Computed values

PBEsol run on CuFe2O4 [Fd-3m] finished: unit cell volume (Z = 8) = 522.5 Å³
PBEsol run on marcasite-type ruthenium diantimonide [Pnnm] finished: cell volume V = 126.0 Å³, number of formula units Z = 2
PBEsol run on VGeSi [Fdd2] finished: unit-cell volume = 320.1 Å³, number of formula units Z = 8
PBEsol run on Cu4In3Sn3Sb2 [R3m] finished: unit cell volume (hexagonal axes) = 775.4 Å³, number of atoms in the cell = 36
rev-vdW-DF2 run on Pb2InVO6 [Pmm2] finished: unit cell volume = 147.1 Å³, number of atoms in the cell = 10, volume per atom = 14.71 Å³
PET-MAD-S 1.6 (machine-learned potential) run on Ti2MoZr6N3 [C2/m] finished: conventional cell volume = 405.5 Å³, number of formula units Z = 2
MACE-MPA-0 (machine-learned potential) run on Tl2Cu2GeTe4 [Fmm2] finished: cell volume (Z = 4) = 1063 Å³
PET-OMat-S (machine-learned potential) run on tribarium diantimonide [P-3m1] finished: unit cell volume (5 atoms) = 227.8 Å³
LDA run on CsCl-type TaW finished: unit-cell volume (2 atoms) = 32.16 Å³
r²SCAN run on aluminum tantalate [P2/c] finished: unit cell volume (Z = 2) = 120.4 Å³
LDA run on MgAg2 [Immm] finished: unit cell volume = 99.55 Å³, number of formula units Z = 2
PBE+D3 run on Cd4NSbBr2 [I-4m2] finished: unit-cell volume (Z = 2) = 388.9 Å³